Simulation summary

A two-dimensional (2D) nanosheet of TaHfS2TeSe was studied in PBEsol, where its average DOS within approximately ±0.4 eV of the Fermi level equals 0.389 states/eV per atom and its ΔE_mix vs. isostructural 2D HfTaS2Se2 and 2D HfTaS2Te2 equals 3.477 meV/atom. Na3Cd2NpSe6 in C2/m was studied in r2SCAN+rVV10, where its electric field gradient Vzz at Cd equals 0.24 ×10²¹ V/m² and its Cd-site field-gradient asymmetry parameter equals 0.40.